compound & space group & method & result & experiment \\
\hline
ScZrRuRh & P4mm & r²SCAN & E_hull 29 meV per atom; atomisation energy per atom 6.23 eV per atom; total DOS at the Fermi energy 0.31 per eV per atom; γ_bare 2.88 mJ/(mol K²); theoretical density 8.30 g/cm3 & - \\
YFe4In & F-43m & r²SCAN & E_hull 180 meV per atom; atomisation energy per atom 4.22 eV per atom; total DOS at the Fermi energy 0.45 per eV per atom; γ_bare 6.42 mJ/(mol K²); theoretical density 7.43 g/cm3 & - \\
HfAgIn2 & P4/mmm & r²SCAN & E_hull 61 meV per atom; atomisation energy per atom 3.64 eV per atom; total DOS at the Fermi energy 0.45 per eV per atom; γ_bare 4.24 mJ/(mol K²); theoretical density 10.4 g/cm3; formation energy E_f calculated with spin–orbit coupling (SOC) -0.131 eV per atom & - \\
Cu2Au8Ge & Immm & r²SCAN & E_hull 83 meV per atom; atomisation energy per atom 3.49 eV per atom; total DOS at the Fermi energy 0.32 per eV per atom; γ_bare 8.4 mJ/(mol K²); theoretical density 15.89 g/cm3; formation energy E_f calculated with spin–orbit coupling (SOC) 0.056 eV per atom & - \\
Y4Se7 & P-42m & r²SCAN & E_hull 42 meV per atom; atomisation energy per atom 5.06 eV per atom; total DOS at the Fermi energy 0.12 per eV per atom; γ_bare 3.0 mJ/(mol K²); theoretical density 5.68 g/cm3 & - \\
YbPtIn2 & Cmcm & r²SCAN & E_hull 0.0 meV per atom; atomisation energy per atom 3.97 eV per atom; total DOS at the Fermi energy 0.75 per eV per atom; γ_bare 7.12 mJ/(mol K²); theoretical density 11.15 g/cm3; formation energy E_f calculated with spin–orbit coupling (SOC) -0.839 eV per atom & - \\
Ba2ScSb2 & Ibam & r2SCAN+rVV10 & E_hull 40 meV per atom; atomisation energy per atom 4.02 eV per atom; total DOS at the Fermi energy 0.29 per eV per atom; γ_bare 3.45 mJ/(mol K²); theoretical density 4.90 g/cm3; formation energy E_f calculated with spin–orbit coupling (SOC) -1.171 eV per atom & - \\
CsRb2ZnF6 & P21/c & r²SCAN & E_hull 39 meV per atom; atomisation energy per atom 3.47 eV per atom; total DOS at the Fermi energy 0.67 per eV per atom; γ_bare 15.7 mJ/(mol K²); theoretical density 4.12 g/cm3 & - \\
Ti5NiSb3 & P63/mcm & r²SCAN & E_hull 4 meV per atom; atomisation energy per atom 4.54 eV per atom; total DOS at the Fermi energy 0.65 per eV per atom; γ_bare 13.68 mJ/(mol K²); theoretical density 7.06 g/cm3; formation energy E_f calculated with spin–orbit coupling (SOC) -0.573 eV per atom & - \\
Cu2P & Fm-3m & r²SCAN & E_hull 0.0 meV per atom; atomisation energy per atom 3.85 eV per atom; total DOS at the Fermi energy 0.38 per eV per atom; γ_bare 2.70 mJ/(mol K²); theoretical density 6.50 g/cm3 & Cu2P (phase not stated): density 6.4 g/cm³ \\
SrPdZnSi2 & I-4m2 & r²SCAN & E_hull 0.0 meV per atom; atomisation energy per atom 3.92 eV per atom; total DOS at the Fermi energy 0.30 per eV per atom; γ_bare 3.55 mJ/(mol K²); theoretical density 5.67 g/cm3 & - \\
TiMoB & Cmcm & r²SCAN & E_hull 3 meV per atom; atomisation energy per atom 6.13 eV per atom; total DOS at the Fermi energy 0.47 per eV per atom; γ_bare 3.36 mJ/(mol K²); theoretical density 7.04 g/cm3 & - \\
Sc2SiSe & P4/mmm & r²SCAN & E_hull 70 meV per atom; atomisation energy per atom 5.12 eV per atom; total DOS at the Fermi energy 0.22 per eV per atom; γ_bare 2.08 mJ/(mol K²); theoretical density 4.01 g/cm3 & - \\
Sr2HoIrO6 & C2/m & r²SCAN & E_hull 0.0 meV per atom; total DOS at the Fermi energy 0.30 per eV per atom; γ_bare 7.1 mJ/(mol K²); theoretical density 7.64 g/cm3; total mag. moment w/o 4f contribution 2 μB per formula unit; formation energy E_f calculated with spin–orbit coupling (SOC) -2.632 eV per atom & - \\
Zr4AuZn5 & C2/m & r²SCAN & E_hull 76 meV per atom; atomisation energy per atom 3.69 eV per atom; total DOS at the Fermi energy 0.56 per eV per atom; γ_bare 13.1 mJ/(mol K²); theoretical density 8.25 g/cm3; formation energy E_f calculated with spin–orbit coupling (SOC) -0.340 eV per atom & - \\
SrCrN2 & Cmce & r²SCAN & E_hull 92 meV per atom; atomisation energy per atom 4.66 eV per atom; total DOS at the Fermi energy 0.14 per eV per atom; γ_bare 1.36 mJ/(mol K²); theoretical density 4.77 g/cm3 & - \\